Simulation summary

compound, space group, method, result
Ag2Au6Ge, Cmmm, r²SCAN, ⟨V_Bader⟩(Ag) 16.1 Å^3; ⟨V_Bader⟩(Au) 18.9 Å^3; ⟨V_Bader⟩(Ge) 15.5 Å^3
Dy2GeO5, C2/c, r²SCAN, ⟨V_Bader⟩(Dy) 13.8 Å^3; ⟨V_Bader⟩(Ge) 7.9 Å^3; ⟨V_Bader⟩(O) 15.3 Å^3